Computed values

TiCrN2 (space group P4/mmm)
functional: DFT (PBE)
remark: other calculations of this phase find no net moment
net moment per formula unit: 2.47 μB

antiperovskite PdMn₃N
functional: DFT (r2SCAN)
magnetic moment per formula unit: 0.00 μB

tetragonal Ni₂PdCo (space group I4/mmm, No. 139)
functional: SCAN
remark: another spin order may be lower
total magnetic moment: 3.83 μB per formula unit

orthorhombic Au₁₁Cu₂K₃ (space group Immm, No. 71)
functional: DFT (r2SCAN)
total spin moment: 0.00 μB/formula unit

monoclinic NaP₄N₇ (space group C2/c, No. 15)
functional: hybrid DFT (HSE06)
total magnetic moment per formula unit: 0.00 μB

hexagonal SiBi (space group P6₃/mmc, No. 194)
functional: DFT (r2SCAN)
total spin moment: 0.00 μB/formula unit

Heusler Co₂MnSi
functional: r2SCAN-L
net moment per formula unit: 5.0 μB

Ba2PbO4 (space group I4/mmm)
functional: HSE06+D3
net magnetic moment: 0.00 μB/formula unit

cubic Co₂Gd (space group Fd3̄m, No. 227)
functional: DFT (r2SCAN)
net magnetic moment: 5.11 μB per formula unit

RbTlO2 (space group R-3m)
functional: DFT (r2SCAN)
net moment per formula unit: 0.00 μB

Eu3In2P4 (space group Pnnm)
functional: vdW-DF3-opt2
magnetic moment: 20.89 μB per formula unit

orthorhombic V₂CaO₅ (space group Pmmn, No. 59)
functional: PBEsol+U
total spin moment: 0.00 μB/formula unit

orthorhombic SnMn₂Sr₂Ge (space group Imma, No. 74)
functional: TASK
remark: not the ground state
magnetic moment: 9.53 μB per formula unit

Sc5Co4Pb (space group P4/mmm)
functional: WC
net magnetic moment: 0.41 μB per formula unit

rhombohedral NiGaLa₂O₆ (space group R3̄, No. 148)
functional: DFT (PBEsol)
remark: another spin order may be lower
total spin moment: 1.0 μB per formula unit

orthorhombic Fe₂Mn₂EuGe₂ (space group Pmn2₁, No. 31)
functional: PBE+U
net magnetic moment per f.u.: 0.00 μ_B

trigonal MnSnSr₂O₆ (space group P3̄m1, No. 164)
functional: rVV10+U
remark: not the ground state
net magnetic moment: 3.0 μB/formula unit

monoclinic Hf₁₀C₆As₅ (space group P2/m, No. 10)
functional: DFT (r2SCAN)
net magnetic moment: 0.00 μB per formula unit

orthorhombic Sc₄YO (space group Cmcm, No. 63)
functional: r2SCAN+rVV10
total magnetic moment per formula unit: 0.00 μB

tetragonal NiLaSi₃ (space group I4mm, No. 107)
functional: DFT (r2SCAN)
total spin moment per formula unit: 0.00 μB

cubic PbPdRhY (space group F4̄3m, No. 216)
functional: DFT (r2SCAN)
magnetic moment: 0.00 μB per formula unit

orthorhombic Mo₂CrCN₂ (space group Imm2, No. 44)
functional: DFT (PBEsol)
remark: another spin order may be lower
magnetic moment per formula unit: 2.30 μB

trigonal Cu₂ThP₂ (space group P3̄m1, No. 164)
functional: DFT (r2SCAN)
net magnetic moment: 0.00 μB per formula unit

cubic PbLa₃N (space group Pm3̄m, No. 221)
functional: r2SCAN+rVV10
total magnetic moment per formula unit: 0.00 μB